DFT results

Crystal; Symmetry; System; Theory; Remark; Result; measured
BaPdF4; Fddd; -; DFT (r2SCAN); -; "formation energy relative to the convex hull 75 meV atom⁻¹; crystal binding energy relative to isolated atoms 4.35 eV atom⁻¹; crystallographic density Dx 5.17 g/cm³"; BaPdF4 (KBrF4 type, I4/mcm): density = 5.16 g/cm³ (X-ray)
Ca2PdGa3; Cm; -; DFT (r2SCAN); -; "ħω_p (intraband, unscreened) 4.00 eV; minimum unscreened plasma energy over polarizations 2.92 eV; lowest plasmon frequency 12.77 eV; localised surface plasmon Q factor (−ε1/ε2) for 633 nm light 0.19; opaque-surface solar absorptance α_sol 40 %; daylight transmission at 10 nm thickness 23 %"; -
CrMoNiRh; #47; -; DFT (r2SCAN); -; "absorption cross section per unit volume of a small sphere in water from 400 to 700 nm 7.1 μm²/μm³; absorption cross section per unit volume of a small sphere in water from 700 to 1350 nm 2.8 μm²/μm³"; -
Cl4SSm2; #15; (311) surface plane, outermost layer 2 Cl, subsurface SCl; DFT (r2SCAN); 4f levels left out; "occupied surface-state energy relative to the VBM 0.27 eV; direction-averaged surface stress (tensile positive) 0.2 N/m"; -
BaCF; #12; (111) surface plane, outermost layer F, subsurface Ba; DFT (r2SCAN); -; change in distance of the outermost F atoms from the slab midplane on relaxation -0.18 angstrom; -
Ni5Sn7; I4mm; In substituting for Sn (site 3 of 3), 1 in 21; DFT (PBEsol); -; electronic DOS in a window of about ±0.4 eV centered on the Fermi energy 0.431 states/eV per atom; -
FeGe4Ni3; #146; (01-12) surface plane; DFT (r2SCAN); -; surface energy per unit area 0.78 J m-2; -
GaGe2InTe; #74; (103) surface plane; r2SCAN+rVV10; -; surface energy per unit area 0.73 J m-2; -
Ra2VSi2O8; P4bm; -; r2SCAN+U; -; "average Bader volume of Ra 27.8 Å3; average Bader volume of V 8.1 Å3; average Bader volume of Si 2.9 Å3; average Bader volume of O 16.0 Å3"; -
bowieite (Rh2S3); -; -; DFT (r2SCAN); -; "44 component of the elastic stiffness tensor in Voigt notation 119 GPa; 55 component of the elastic stiffness tensor in Voigt notation 68.1 GPa; 66 component of the elastic stiffness tensor in Voigt notation 77.8 GPa"; -
Nb2Te; #12; -; DFT (r2SCAN); -; "absorptive part of the interband relative permittivity at 0.5 eV 70; absorptive part of the interband relative permittivity at 0.75 eV 52; absorptive part of the interband relative permittivity at 1 eV 39; absorptive part of the interband relative permittivity at 1.25 eV 32; absorptive part of the interband relative permittivity at 1.5 eV 26; absorptive part of the interband relative permittivity at 2 eV 22"; -
GaRu2Y5; #140; -; DFT (r2SCAN); -; atomic volume 24.4 Å³ per atom; -
TaNb11; Immm; -; DFT (r2SCAN); -; largest Nb–ligand distance in the first coordination shell 2.896 angstrom; -
AlLaO3; #140; neutral vacant La site, La-rich limit; DFT (r2SCAN); -; formation energy E_f 13.43 eV; -
In-Sn-O glass (cation ratio In:Sn = 85:15); -; -; DFT (r2SCAN); a learned potential made the glass; εs 16.615; -
Cu4Au3Ga2; C2/m; -; DFT (r2SCAN); -; "occupation n_3d per Cu atom 9.8; occupied Cu 3d band centre relative to EF -3.07 eV; occupation n_5d per Au atom 9.7; occupied Au 5d band centre relative to EF -5.14 eV; occupation n_4s per Ga atom 1.4; occupied Ga 4s band centre relative to EF -7.01 eV"; -
Cl9Cs3Sc2; #167; -; r2SCAN+rVV10; -; "average on-site IFC (Cs) 26 N/m; average on-site IFC (Sc) 182 N/m; average on-site IFC (Cl) 66 N/m"; -
Al2MnSi; #194; -; DFT (r2SCAN); -; "modulus of rigidity 85 GPa; tensile modulus 210 GPa"; -
AmNa5O6; #12; -; DFT (r2SCAN); -; specific heat cv at 298 K 0.545 kJ/(kg K); -
SZn; #156; P incorporated on the S sublattice, crystallographic site 1a located at 0, 0, 0.09; hybrid DFT (HSE06); -; "transition level ε(+1/0) measured from the VBM 0.34 eV; transition level ε(+1/0) measured down from the CBM 3.04 eV; transition level ε(0/-1) measured from the VBM 0.93 eV; transition level ε(0/-1) measured down from the CBM 2.46 eV"; SZn (phase not stated): defect level above the valence band = 550 meV, or 0.55 eV (for P, acceptor)
Si-Al-Hf-O-N glass (cation ratio Si:Al:Hf = 40:31:29, N/(N+O) = 0.1); -; -; r2SCAN+rVV10; a learned potential made the glass; "high-frequency dielectric constant 3.13; ε(0) 9.63"; -
Na2TlPS4; I-42m; -; DFT (r2SCAN); -; average electron effective mass 1.38 m_e; -
TlCuO; P21/m; -; strained cells' levels (r2SCAN, without spin-orbit coupling); -; electron deformation potential 1.1 eV; -
BaMgO2; #62; -; hybrid DFT (HSE06); -; average electron effective mass 0.54 m_e; -